Simulation summary

Q: What does r2SCAN+U give for Ba1 F12 V4 (#139)?
A: The average volume of barium atoms by Bader partitioning is 20.7 Å³, the average volume of vanadium atoms by Bader partitioning is 8.9 Å³ and the average volume of fluorine atoms by Bader partitioning is 14.9 Å³.

Q: What does r²SCAN give for Ba1 O8 P2 Pd1 (#148) (evaluated at temperature T = 600 K)?
A: The phonon thermal conductivity (κ$_{ph}$) is 2.5 W m⁻¹ K⁻¹, the lattice thermal conductivity κ$_{pure}$ of isotopically pure material is 2.5 W m⁻¹ K⁻¹, the lattice thermal conductivity at a crystallite size of 100 nm is 2.1 W m⁻¹ K⁻¹, the thermal diffusivity of the lattice is 0.89 mm²/s, the C$_V$/V is 2.86 MJ/(m³ K) and the anharmonic phonon linewidth as a percentage of phonon frequency (weighted by heat capacity) is 4.2.

Task: estimate the r²SCAN result for Al3 Ca2 (#43).
Answer: defect-free London length λ$_L$ calculated with r2SCAN, including the spin-orbit correction if any 81 nm, ξ$_{clean}$ (r²SCAN, incl. spin-orbit coupling correction, if any) 1354 nm, product λ⟨ω²⟩ of EPC constant and mean square phonon frequency in r2SCAN, with any SOC correction 171 meV² and logarithmic average phonon frequency ω$_{log}$ in r2SCAN, including any spin-orbit correction 17.4 meV

Q: What does r²SCAN give for beta-Ge3N4 (P63/m)?
A: The average linear thermal expansion coefficient at 100 K is 0.0 10⁻⁶/K, the average linear thermal expansion coefficient at 200 K is 0.8 10⁻⁶/K, the average linear thermal expansion coefficient at room temperature is 1.7 10⁻⁶/K, the average linear thermal expansion coefficient at 400 K is 2.3 10⁻⁶/K, the average linear thermal expansion coefficient at 500 K is 2.8 10⁻⁶/K and the average linear thermal expansion coefficient at 700 K is 3.3 10⁻⁶/K.

Q: What does r²SCAN give for C3 Cs1 N3 Re1 (#225)?
A: The heat of formation is -0.21 eV per atom.

Task: estimate the LDA result for bromoform (CHBr3) (P63) (at 1.5 GPa).
Answer: wavenumber of the lowest-lying optical phonon at the Brillouin zone centre (negative if imaginary) 49.97 1/cm

Task: estimate the r²SCAN result for a (11$\bar{2}$3) slab of Os1 Re1 Ta1 Ti1 (#166).
Answer: WF 4.15 eV

Task: estimate the r²SCAN result for Ca3 Na2 O6 Pb1 (#12).
Answer: cell volume per atom 13.3 Å^3/atom

Task: estimate the PET-OMAD-S+D3(BJ) (machine-learned potential) result for Br6 F3 Lu2 Y1 (#12) (under uniaxial strain of -1% in the [001] direction).
Answer: wavenumber of the lowest-lying optical phonon at the Brillouin zone centre (negative if imaginary) 30.84 1/cm

Q: What does r2SCAN+rVV10 give for CsNdCuTe3 (Cmcm)?
A: The crystal density is 5.60 g/cm3, the ΔE vs. competing phases is 68 meV per atom and the Fermi-level density of states is 0.67 per eV per atom.

Task: estimate the r²SCAN result for Mn2Pd6Cu (P42/mnm).
Answer: absolute value of eQV_zz/h at the copper nucleus 9.62 MHz and position of the highest-frequency peak in the copper NQR spectrum 5.13 MHz

Q: What does r²SCAN give for Ru2 Y2 Zn15 (#166)?
A: The ratio of absorption cross-section to particle volume for a small sphere suspended in water at wavelengths of 400 to 700 nm is 16 μm²/μm³ and the ratio of absorption cross-section to particle volume for a small sphere suspended in water at wavelengths of 700 to 1350 nm is 3.7 μm²/μm³.

Task: estimate the r2SCAN+rVV10 result for As16 Cd7 Ru1 (#23).
Answer: magnetization M 0.00 μ_B/atom

Task: estimate the PBEsol result for Cd3 S6 Te2 Zn5 (#156) (-0.8% biaxial strain parallel to (0001)).
Answer: cell volume per atom 23.1 Å^3/atom

Q: What does r2SCAN+rVV10 give for P41212 Ti5Si4(001) on Pm-3m BaZrO3(100) (remark: this method failed a lab check: work of separation)?
A: The interface separation energy is 1.86 J/m^2.

Task: estimate the r2SCAN with spin–orbit coupling result for negative charge carriers (e⁻) in N6 Sc1 Y5 (#12) (remark: The undoped crystal's own electrons and holes change the coefficient by 10 μV/K or more up to 10¹⁸ per cm³ at 600 K and up to 10¹⁹ at 900 K, and the second set's often at heavier doping and lower temperature too. Those values hang on the gap, and on giving electrons and holes the same relaxation time. r2SCAN usually makes a gap too narrow. HSE06 gives these bands a gap of 1.05 eV).
Answer: Seebeck coefficient α for a doping density of 1e+18/cm³ at 900 K -195 uV/K, Seebeck coefficient α for a doping density of 1e+19/cm³ at 900 K -330 uV/K, Seebeck coefficient α for a doping density of 1e+20/cm³ at 900 K -200 uV/K and Seebeck coefficient α for a doping density of 1e+21/cm³ at 900 K -64 uV/K

Q: What does r2SCAN with HSE06 band edges give for H in an interstitial position (H$_{\mathrm{i}}$) in Be1 P2 Si1 (#122) (in the growth limit that most favours this defect)?
A: The formation energy (E$_F$ = E$_g$/2) is 1.87 eV.

Q: What does r2SCAN+rVV10 and r2SCAN give for lecontite (NH$_4$NaSO$_4$·2H$_2$O)?
A: The C11 is 34.7 GPa, the C12 is 21.5 GPa, the C13 is 17.2 GPa, the C22 is 48.4 GPa, the C23 is 17.9 GPa and the C33 is 55.6 GPa.

Q: What does r2SCAN+U give for Fe2 O9 Sr3 Zr1 (#164)?
A: The C11 is 289 GPa, the C12 is 97.8 GPa, the C13 is 96.7 GPa, the C33 is 284 GPa, the C44 is 92.4 GPa and the C14 is 4.1 GPa.

Q: What does r2SCAN+U give for KFeTi2O6 (C2/c)?
A: The magnetization M is 0.00 μ_B/atom.

Q: What does r2SCAN with HSE06 band edges give for O on P's site in FeSi4P4 (P1) (site 1a at 0.76 0.64 0.56)?
A: The zero-phonon line for hole capture in charge state 0 is 1.40 eV, the Franck–Condon shift for hole capture at charge 0 is 0.21 eV, the mean phonon energy E$_{ph}$ for capture of a hole by the 0 charge state is 38 meV, the HR factor S, lower limit (h⁺ capture, charge state 0) is 5.4, the ΔE$_b$ (classical, nonradiative hole capture, q = 0) is 1.72 eV and the luminescence band maximum for radiative capture of a hole by the defect with charge 0 is 1.19 eV.

Task: estimate the PBEsol result for Be2 Cd3 S4 Se1 (#8).
Answer: cell volume per atom 20.4 Å^3/atom

Q: What does r²SCAN give for MgSc2O4 (Fd-3m)?
A: The ratio of bulk to shear moduli (K/G) is 1.94, the compressional wave velocity is 8.63 km s⁻¹, the transverse acoustic velocity is 4.77 km s⁻¹, the Debye sound velocity v$_D$ is 5.32 km s⁻¹, the θ$_D$ is 693 K and the κ$_L$,min is 1.9 W m⁻¹ K⁻¹.

Task: estimate the r2SCAN+rVV10 result for Cd2 Te3 Zn1 (#9).
Answer: phonon free energy at 50 K 19 meV per atom, phonon free energy at 100 K 11 meV per atom, phonon free energy at 200 K -19 meV per atom, phonon free energy at 298 K -61 meV per atom, phonon free energy at 600 K -232 meV per atom and phonon free energy at 1000 K -520 meV per atom